Computed values

crystal; space group; theory; magnetic moment [μB per formula unit]
Mg3IrO6; P21/c; DFT-r2SCAN; 0.00